First-principles data

According to r2SCAN, BiMn2O5 (Pbam) has a max. atomic moment of 3.18 Bohr magnetons, a magnetization of 0.00 T and an energy of the lowest non-ferromagnetic order relative to the ferromagnetic state of -25 meV per magnetic atom.
According to r2SCAN, WFe14Al (P4/mmm) has a max. atomic moment of 2.84 Bohr magnetons, a magnetization of 2.07 T, an absolute DOS spin polarization at E_F of 31 % and an energy of the lowest non-ferromagnetic order relative to the ferromagnetic state of 92 meV per magnetic atom.
At the r2SCAN level, PuRh3B2 (P6/mmm) shows a max. atomic moment of 4.98 Bohr magnetons, a magnetization of 0.00 T, an absolute DOS spin polarization at E_F of 0.00 % and an energy of the lowest non-ferromagnetic order relative to the ferromagnetic state of -14.3 meV per magnetic atom.
According to r2SCAN, Y2IrO6 (P2_1/c) has a max. atomic moment of 1.13 Bohr magnetons, a magnetization of 0.00 T and an energy of the lowest non-ferromagnetic order relative to the ferromagnetic state of -30 meV per magnetic atom.
At the r2SCAN level, Ca3Ti2VN6 (P21/m) shows a max. atomic moment of 0.49 Bohr magnetons, a magnetization of 0.00 T, an absolute DOS spin polarization at E_F of 0.00 % and an energy of the lowest non-ferromagnetic order relative to the ferromagnetic state of -23 meV per magnetic atom.
At the r2SCAN+U level, NiGaO3 (P-1) (remark: the magnetic order is undecided) shows a max. atomic moment of 1.00 Bohr magnetons, a magnetization of 0.00 T and an energy of the lowest non-ferromagnetic order relative to the ferromagnetic state of 0.0 meV per magnetic atom.
At the r2SCAN+rVV10 level, LiGdGe30Te24Se8 (Cm) (remark: the magnetic order is undecided) shows a max. atomic moment of 7.02 Bohr magnetons, a magnetization of 0.05 T and an energy of the lowest non-ferromagnetic order relative to the ferromagnetic state of -0.3 meV per magnetic atom.
At the r2SCAN level, BaTi4Cu2 (Cmmm) (remark: the magnetic order is undecided) shows a max. atomic moment of 0.11 Bohr magnetons, a magnetization of 0.02 T and an absolute DOS spin polarization at E_F of 0.00 %.
According to r2SCAN+rVV10, Fe2NbN2 (P-3) has a max. atomic moment of 2.64 Bohr magnetons, a magnetization of 0.00 T, an absolute DOS spin polarization at E_F of 0.00 % and an energy of the lowest non-ferromagnetic order relative to the ferromagnetic state of -98 meV per magnetic atom.
According to r2SCAN, ZrV2Al4 (I4/mmm) has a max. atomic moment of 1.49 Bohr magnetons, a magnetization of 0.00 T, an absolute DOS spin polarization at E_F of 0.00 % and an energy of the lowest non-ferromagnetic order relative to the ferromagnetic state of -135 meV per magnetic atom.
At the r2SCAN level, Fe2Te (P6_3/mcm) shows a max. atomic moment of 2.82 Bohr magnetons, a magnetization of 0.00 T, an absolute DOS spin polarization at E_F of 0.00 % and an energy of the lowest non-ferromagnetic order relative to the ferromagnetic state of -10 meV per magnetic atom.
According to r2SCAN+U, NiPdO2 (Pmna) has a max. atomic moment of 1.61 Bohr magnetons, a magnetization of 0.00 T and an energy of the lowest non-ferromagnetic order relative to the ferromagnetic state of -29.5 meV per magnetic atom.